formula; space group; method; result
Cu3B7O13Cl; F-43c; DFT (r2SCAN); unit-cell volume (Z = 8) 1695 Å³
Au3Zn2Cu6; C2/m; PET-OMat-S (machine-learned potential); unit-cell volume (22 atoms) 307.4 Å³
NaSnAs; P63mc; r2SCAN+D3(BJ); unit-cell volume (Z = 2) 159.2 Å³
K2AgCuBr5; Cmc2_1; r2SCAN+U+rVV10; unit-cell volume (Z = 4) 1021 Å³
Pd4SnSb; Pnma; DFT (r2SCAN); "unit-cell volume 411.8 Å³; number of formula units Z 4"
MoPt2; Immm; DFT-PBEsol; "unit-cell volume 89.17 Å³; number of formula units Z 2"
HfZrTi2N2; Pm; PET-MAD-S 1.6 (machine-learned potential); "unit-cell volume 83.63 Å³; number of formula units Z 1"
α-quartz SiO2; -; SevenNet-l3i5 (machine-learned potential); "unit-cell volume 120.8 Å³; number of atoms in the cell 9"
ordered Mg2Si0.5Ge0.5O4; F-43m; PET-MAD-S 1.6 (machine-learned potential); "unit-cell volume 543.0 Å³; number of atoms in the cell 56"
MgNi2B2; I4/mmm; r2SCAN+rVV10; "unit-cell volume 97.29 Å³; number of formula units Z 2"
BaCaNb2O6; P4/mmm; revPBE; "unit-cell volume 137.6 Å³; number of formula units Z 1"
Ti4FeZn; P4/mmm; MACE-MPA-0 (machine-learned potential); unit-cell volume (6 atoms) 92.70 Å³
AlCu; Pm-3m; EAM (force field); "unit-cell volume 22.91 Å³; number of atoms in the cell 2; volume per atom 11.46 Å³"
chalcopyrite AgInS2; I-42d; PET-OMat-S (machine-learned potential); "unit-cell volume (16 atoms) 403.6 Å³; volume per atom 25.23 Å³"
NbWS4; Cm; PBE+D3(BJ); unit-cell volume (12 atoms) 213.0 Å³
Fe4V3O13; Cm; r2SCAN+U; "unit-cell volume 1041 Å³; number of formula units Z 2"